Simulation summary

When Mo2SSe2Te (space group P3m1) is calculated with HSE03, the calculated energy gap is 0.74 eV.
We ran r2SCAN meta-GGA on tetragonal Ir₂Rh₅Fe (space group I4/mmm, no. 139) and found that its plasma frequency is 4.15 eV, its rms electron group velocity at EF is 3.13 ×10⁵ m/s, its interconnect figure of merit ρλ is 9.99 ×10⁻¹⁶ Ω m², its lowest plasma frequency ωp is 3.95 eV, its maximum plasma frequency is 4.24 eV and its product of resistivity and electron mean free path along the most favourable axis is 9.78 ×10⁻¹⁶ Ω m².
We ran r2SCAN meta-GGA on Ruddlesden-Popper Ba2ZrO4 (space group I4/mmm) (+1% uniaxial strain along [100]) and found that its calculated lowest direct bandgap is 3.713 eV.
We ran r2SCAN+U+rVV10 on RbCrVI6 (space group P312) and found that its electron DOS mass mde is 8.6 mₑ, its effective density of states for electrons at room temperature is 6.3e+20 cm^-3, its spacing of the two lowest conduction bands in the spin channel of the CBM is 0.01 eV, its exchange splitting between the conduction band minima of the two spin channels is 1.87 eV, its effective mass of holes is 14 mₑ and its effective hole mass for density of states calculations is 8.2 mₑ.
When monoclinic C₁₄H₁₈I₂N₂ (space group P2₁/c, no. 14) is calculated with r2SCAN+rVV10, the energy above the convex hull is 167 meV per atom, the cohesive energy is 4.60 eV per atom, the density is 1.98 g cm⁻³ and the formation energy with SOC is -0.088 eV per atom.
We ran r2SCAN meta-GGA on orthorhombic SnPdEu (space group Pnma, no. 62) and found that its largest spin magnetic moment in an atom-centered sphere is 6.78 μB and its altermagnetic stabilisation energy, min E_other − min EAM is -2.4 meV per magnetic atom.
When I41/amd Sn(100) on Fm-3m NiSi2(111) is calculated with r2SCAN+rVV10, the W_sep is 1.37 J/m^2, the minimum interfacial distance is 2.72 Å and the Φ(Sn) − Φ(NiSi₂) is -0.46 eV.
We ran r2SCAN meta-GGA on ScAg2Zn (space group F-43m) and found that its mean atoms-in-molecules (AIM) charge on Sc is 1.55 e, its mean atoms-in-molecules (AIM) charge on Ag is -0.61 e and its mean atoms-in-molecules (AIM) charge on Zn is -0.34 e.
When orthorhombic LiK₂GeCl₅ (space group Cmc2₁, no. 36) is calculated with HSE06 hybrid DFT, the calculated direct gap Eg^dir is 3.86 eV and the calculated band gap with SOC is 3.85 eV.
In experiments on Ta on ZnS, the Schottky barrier for electrons is 1.1 eV (300 K, n-type, highest reported value). When Im-3m Ta(100) on F-43m ZnS(100), fit 2 is calculated with r2SCAN+rVV10 with HSE06 band edges (remark: this method failed a lab check: a barrier's change between two metals on one substrate), the electron barrier height is 1.60 eV and the hole barrier height is 1.80 eV.
When monoclinic FeOF (space group P2₁, no. 4) is calculated with r2SCAN+U, the electron m* (∥ c) is 4.0 mₑ, the a-axis electron effective mass is 30 mₑ and the effective mass of electrons along the crystallographic b axis is 35 mₑ.
When monoclinic C₁₃H₁₅NO₆ (space group P2₁, no. 4) is calculated with r2SCAN+rVV10, the mean Bader basin volume V_Bader of C is 8.5 Å3, the mean Bader basin volume V_Bader of H is 5.2 Å3, the mean Bader basin volume V_Bader of O is 16.2 Å3 and the mean Bader basin volume V_Bader of N is 6.8 Å3.
When tetragonal GaZnY₂ (space group P4/mmm, no. 123) is calculated with r2SCAN meta-GGA, the mean atoms-in-molecules (AIM) charge on Y is 1.47 e, the mean atoms-in-molecules (AIM) charge on Zn is -1.32 e and the mean atoms-in-molecules (AIM) charge on Ga is -1.62 e.
We ran r2SCAN meta-GGA on Q-phase NbNaO₃ and found that its mean atoms-in-molecules (AIM) charge on Na is 0.89 e, its mean atoms-in-molecules (AIM) charge on Nb is 2.87 e and its mean atoms-in-molecules (AIM) charge on O is -1.26 e.
We ran r2SCAN with spin–orbit coupling on tetragonal Zn₂YLaAs₂O₂ (space group P4mm, no. 99) and found that its SOC-induced valence-band spin splitting is 0.00 meV and its spin-orbit-induced spin splitting in the conduction band is 0.00 meV.
When rhombohedral Rh₃Tl₂NaO₈ (space group R3m, no. 160) is calculated with r2SCAN meta-GGA, the C_abs/V of a small sphere in water (400–700 nm) is 9.0 μm²/μm³ and the C_abs/V of a small sphere in water (700–1350 nm) is 11 μm²/μm³.